{"formula": "Be4Hf3LuGe3Si", "sg": "P-6m2", "xc": "r²SCAN, harmonic, at constant volume", "CV(298 K) from r2SCAN harmonic phonons [J/(mol K)]": 246}
{"formula": "Au8Al3 (Al → Sn substitution at 6 of 12 Al sites)", "xc": "DFT-r2SCAN", "remark": "it fails the test of stability", "relative formation volume ΔVf/V_elements [%]": -0.12, "formation enthalpy [eV/atom]": -0.1458, "energy above the convex hull of competing phases [eV/atom]": 0.0515}
{"formula": "CoHf6Se2", "sg": "P-62m", "case": "+0.8% uniaxial strain along [1-100]", "xc": "PBEsol+DMFT", "coefficient of the T-linear term in the electronic heat capacity [mJ/(mol K²)]": 11.268}
{"formula": "defect chalcopyrite CdGa2Te4", "sg": "I-4", "xc": "r²SCAN+rVV10", "vibrational entropy at 50 K [J/(mol K)]": 56.7, "vibrational entropy at 100 K [J/(mol K)]": 131.6, "vibrational entropy at 200 K [J/(mol K)]": 235.2, "vibrational entropy at 298 K [J/(mol K)]": 301.0, "vibrational entropy at 600 K [J/(mol K)]": 421.4, "vibrational entropy at 1000 K [J/(mol K)]": 509.6}
{"formula": "Nb5Pt4Au", "sg": "P4/mmm", "xc": "DFT-r2SCAN", "E above hull [meV atom⁻¹]": 11, "cohesive energy per atom [eV per atom]": 6.42, "electronic DOS g(EF) [per eV per atom]": 0.58, "γ_band [mJ/(mol K²)]": 13.6, "density [g cm⁻³]": 14.61, "formation energy E_f calculated with spin–orbit coupling (SOC) [eV per atom]": -0.597}
{"formula": "SrB2C2", "sg": "I4/mcm", "xc": "DFT-r2SCAN", "vibrational entropy at 50 K [J/(mol K)]": 3.5, "vibrational entropy at 100 K [J/(mol K)]": 15.0, "vibrational entropy at 200 K [J/(mol K)]": 41.0, "vibrational entropy at 298 K [J/(mol K)]": 64.5, "vibrational entropy at 600 K [J/(mol K)]": 125.5, "vibrational entropy at 1000 K [J/(mol K)]": 181.0}
{"formula": "Sr2AuGe", "sg": "P21/m", "xc": "DFT-r2SCAN", "E above hull [meV atom⁻¹]": 58, "cohesive energy per atom [eV per atom]": 3.44, "electronic DOS g(EF) [per eV per atom]": 0.54, "γ_band [mJ/(mol K²)]": 5.12, "density [g cm⁻³]": 6.26, "formation energy E_f calculated with spin–orbit coupling (SOC) [eV per atom]": -0.719}
{"formula": "NiBiO3", "sg": "R-3c", "xc": "PBEsol+DMFT", "coefficient of the T-linear term in the electronic heat capacity [mJ/(mol K²)]": 12.980}
{"formula": "Ag4FrCl7", "sg": "Immm", "xc": "r²SCAN+rVV10", "E above hull [meV atom⁻¹]": 11, "electronic DOS g(EF) [per eV per atom]": 0.55, "γ_band [mJ/(mol K²)]": 15.7, "density [g cm⁻³]": 5.05, "formation energy E_f calculated with spin–orbit coupling (SOC) [eV per atom]": -0.949}
{"formula": "Cu3NiCo", "sg": "R3m", "case": "double counting: fixed, bands: pbesol, kelvin: 600", "xc": "PBEsol+DMFT at 600 K with a fixed double counting", "magnetic-ion contribution to the states at the poorer edge of the DMFT gap (0 if there is no gap or a wide band sets it) [%]": 0.00, "electronic heat capacity coefficient by DMFT [mJ/(mol K²)]": 48.5}
{"formula": "Al4MnCr", "sg": "P4/mmm", "xc": "DFT-r2SCAN", "E above hull [meV atom⁻¹]": 65, "cohesive energy per atom [eV per atom]": 3.69, "electronic DOS g(EF) [per eV per atom]": 0.31, "γ_band [mJ/(mol K²)]": 4.38, "density [g cm⁻³]": 4.22}
{"formula": "TaMn2Te6", "sg": "C2/m", "xc": "r²SCAN+rVV10", "E above hull [meV atom⁻¹]": 37, "cohesive energy per atom [eV per atom]": 3.75, "electronic DOS g(EF) [per eV per atom]": 0.39, "γ_band [mJ/(mol K²)]": 8.28, "density [g cm⁻³]": 7.16, "formation energy E_f calculated with spin–orbit coupling (SOC) [eV per atom]": -0.383}
{"formula": "Co2CeSi2", "sg": "I4/mmm", "xc": "DFT-r2SCAN", "E above hull [meV atom⁻¹]": 0.0, "cohesive energy per atom [eV per atom]": 5.25, "electronic DOS g(EF) [per eV per atom]": 0.87, "γ_band [mJ/(mol K²)]": 10.20, "density [g cm⁻³]": 6.84, "experiment": "Sommerfeld coefficient 10 mJ/(mol K²)"}
{"formula": "YScCu3", "sg": "Cmcm", "xc": "DFT-r2SCAN", "E above hull [meV atom⁻¹]": 30, "cohesive energy per atom [eV per atom]": 4.19, "electronic DOS g(EF) [per eV per atom]": 0.68, "γ_band [mJ/(mol K²)]": 8.05, "density [g cm⁻³]": 5.99}
{"formula": "amorphous W79N21", "xc": "DFT-r2SCAN", "remark": "a learned potential made the glass; some cells are partly ordered", "vibrational contribution to the entropy at 300 K [k_B per atom]": 3.80, "zero point energy EZP [meV atom⁻¹]": 41.4}
{"formula": "Pd6VSc", "sg": "P4/mmm", "xc": "DFT-r2SCAN", "E above hull [meV atom⁻¹]": 0.0, "cohesive energy per atom [eV per atom]": 4.74, "electronic DOS g(EF) [per eV per atom]": 0.50, "γ_band [mJ/(mol K²)]": 9.44, "density [g cm⁻³]": 10.1}
{"formula": "CoYB2", "sg": "Pnma", "xc": "DFT-r2SCAN", "vibrational entropy at 50 K [J/(mol K)]": 2.8, "vibrational entropy at 100 K [J/(mol K)]": 15.6, "vibrational entropy at 200 K [J/(mol K)]": 46.0, "vibrational entropy at 298 K [J/(mol K)]": 72.8, "vibrational entropy at 600 K [J/(mol K)]": 131.2, "vibrational entropy at 1000 K [J/(mol K)]": 179.2}
{"formula": "VAg3Sc3Se8", "sg": "R-3m", "xc": "PBEsol+DMFT", "coefficient of the T-linear term in the electronic heat capacity [mJ/(mol K²)]": 77.67}
{"formula": "Al4RhEu2Ge2", "sg": "I4/mmm", "xc": "DFT-r2SCAN", "E above hull [meV atom⁻¹]": 0.0, "cohesive energy per atom [eV per atom]": 4.32, "electronic DOS g(EF) [per eV per atom]": 0.50, "γ_band [mJ/(mol K²)]": 10.62, "density [g cm⁻³]": 6.03}
{"formula": "orthorhombic Mo2C", "xc": "r²SCAN+DMFT at 600 K with a fixed double counting, paramagnetic", "gap in the paramagnetic DMFT spectral function [eV]": 0.0, "DMFT quasiparticle mass enhancement m*/mb": 1.11, "DMFT Sommerfeld coefficient Cel/T per formula unit [mJ/(mol K²)]": 3.9, "equal-time local moment from DMFT [μB]": 1.743, "long-lived local magnetic moment (DMFT) [μB]": 0.10, "experiment": "band gap 0 eV (alpha-Mo2C, orthorhombic, a metal, no gap), Sommerfeld coefficient 6.81 mJ/(mol K²) (α-Mo2C, orthorhombic, carbon ordered)"}
{"formula": "Co3FeB4", "sg": "Pm", "case": "-2.25% uniaxial strain along [010]", "xc": "PBEsol+DMFT", "coefficient of the T-linear term in the electronic heat capacity [mJ/(mol K²)]": 28.224}
{"formula": "ScTa2Fe9", "sg": "R-3m", "xc": "DFT-r2SCAN", "E above hull [meV atom⁻¹]": 29, "cohesive energy per atom [eV per atom]": 5.22, "electronic DOS g(EF) [per eV per atom]": 0.47, "γ_band [mJ/(mol K²)]": 13.2, "density [g cm⁻³]": 9.34, "formation energy E_f calculated with spin–orbit coupling (SOC) [eV per atom]": -0.062}
{"formula": "Pt8Zn2As", "sg": "P4/mmm", "xc": "DFT-r2SCAN", "E above hull [meV atom⁻¹]": 7, "cohesive energy per atom [eV per atom]": 5.01, "electronic DOS g(EF) [per eV per atom]": 0.76, "γ_band [mJ/(mol K²)]": 19.6, "density [g cm⁻³]": 17.36, "formation energy E_f calculated with spin–orbit coupling (SOC) [eV per atom]": -0.320}
{"formula": "amorphous Ni46Fe38B16", "xc": "DFT-r2SCAN", "remark": "a learned potential made the glass; some cells are partly ordered", "vibrational contribution to the entropy at 300 K [k_B per atom]": 3.21, "zero point energy EZP [meV atom⁻¹]": 45.2}